Simulation summary

Crystal, Symmetry, Functional, Result
Sr2CoTiO6, Fm-3m, r2SCAN+U, unit cell volume (40 atoms) 448.8 Å³; volume per atom 11.22 Å³
W6Ta, No. 148, r²SCAN, "unit cell volume (hexagonal axes, Z = 3) 338.8 Å³; volume per atom 16.14 Å³"
AlBP2, No. 12, vdW-DF-C09, unit cell volume (Z = 8) 489.6 Å³
HfLuBa2HO5, No. 123, HSEsol, unit cell volume 146.7 Å³; number of formula units Z 1